DFT results

trigonal Ba₃AgRu₂O₉ (P3̄m1) | DFT-r2SCAN (remark: elastically unstable) | elastic constant C11: 185 GPa | elastic constant C12: 97.7 GPa | elastic constant C13: 74.6 GPa | elastic constant C33: 154 GPa | elastic constant C44: 4.1 GPa | elastic constant C14: -22.4 GPa
triclinic La₃IrGa (P1̄) | DFT-r2SCAN | elastic constant C44: 20.6 GPa | elastic constant C55: 11.0 GPa | elastic constant C66: 9.0 GPa | elastic constant C14: 2.0 GPa | elastic constant C15: 7.5 GPa | elastic constant C16: 7.8 GPa
trigonal Ag₃Co(CN)₆ (P3̄1m) | DFT-r2SCAN | elastic constant C11: 24.8 GPa | elastic constant C12: 11.4 GPa | elastic constant C13: 43.3 GPa | elastic constant C33: 133 GPa | elastic constant C44: 23.1 GPa | elastic constant C15: -9.9 GPa
monoclinic Ba₂Mg₃Au₂ (C2/m) | DFT-r2SCAN | elastic constant C44: 24.5 GPa | elastic constant C55: 12.8 GPa | elastic constant C66: 19.6 GPa | elastic constant C15: 0.9 GPa | elastic constant C25: -0.7 GPa | elastic constant C35: 0.0 GPa
tetragonal Ca₄GeSb (P4/mmm) | DFT-r2SCAN | elastic constant C11: 68.8 GPa | elastic constant C12: 29.8 GPa | elastic constant C13: 15.9 GPa | elastic constant C33: 81.7 GPa | elastic constant C44: 19.3 GPa | elastic constant C66: 33.7 GPa
orthorhombic Mn₆Ga₅Al (Cmmm) | DFT-r2SCAN | elastic constant C44: 89.9 GPa | elastic constant C55: 90.4 GPa | elastic constant C66: 74.6 GPa
RaPb2P2 (R-3m) | r2SCAN+rVV10 | elastic constant C11: 82.0 GPa | elastic constant C12: 23.0 GPa | elastic constant C13: 23.9 GPa | elastic constant C33: 44.7 GPa | elastic constant C44: 28.7 GPa | elastic constant C14: -14.4 GPa
cubic Sr₆SnO₈ (Fm3̄m) | DFT-r2SCAN | elastic constant C11: 174 GPa | elastic constant C12: 51.5 GPa | elastic constant C44: 51.8 GPa
YMg2Au8 (C2/m) | DFT-r2SCAN | elastic constant C46: -8.7 GPa
orthorhombic MgZr₂In₃ (Cmmm) | DFT-r2SCAN | elastic constant C44: 63.3 GPa | elastic constant C55: 75.2 GPa | elastic constant C66: 51.6 GPa
tetragonal La₂Pt₃AuSi₄ (P4̄m2) | DFT-r2SCAN | elastic constant C11: 238 GPa | elastic constant C12: 79.2 GPa | elastic constant C13: 114 GPa | elastic constant C33: 229 GPa | elastic constant C44: 77.9 GPa | elastic constant C66: 41.1 GPa
monoclinic Zr₃Ru₂Ga₄ (C2/m) | DFT-r2SCAN | elastic constant C46: 11.0 GPa